MgCdHg2Te4 in P3m1; PBEsol; volume of the unit cell: 548.2 Å³; number of atoms in the cell: 16
AgKSe in P4/nmm; PBE; unit cell volume: 161.2 Å³; number of atoms in the cell: 6
nitrogen in P6$_{3}$/mmc; PET-OMat-S+D3(BJ) (machine-learned potential); cell volume V (4 atoms): 87.23 Å³; volume per atom: 21.81 Å³
As$_{2}$GaIn$_{4}$Sb$_{3}$ in Cm; r2SCAN; cell volume V: 625.9 Å³; number of formula units Z: 2
BiScZr in P4/nmm; PBEsol; unit cell volume (Z = 2): 141.6 Å³
ClCu$_{4}$I$_{3}$ in P$\bar{4}$3m; PBEsol; volume of the unit cell: 194.2 Å³; number of atoms in the cell: 8
aluminum iodide in Imm2; r2SCAN+rVV10; conventional cell volume (Z = 2): 320.2 Å³; volume per atom: 40.02 Å³
GaNb$_{8}$Ti in R3m; r2SCAN; unit-cell volume (hexagonal axes, Z = 3): 527.1 Å³; volume per atom: 17.57 Å³
potassium tetrafluoroaluminate in Cmmm; SevenNet-0+D3(BJ) (machine-learned potential); cell volume: 176.1 Å³; number of atoms in the cell: 12
AlN$_{7}$O$_{2}$RaSi$_{5}$ in P1; r2SCAN; cell volume (Z = 1): 196.6 Å³; volume per atom: 12.29 Å³
KO$_{5}$V$_{4}$ in P1; r2SCAN+U; cell volume: 220.6 Å³; number of atoms in the cell: 20
Pb2Cd2S3Te in P4mm; r2SCAN; unit cell volume: 212.7 Å³; number of formula units Z: 1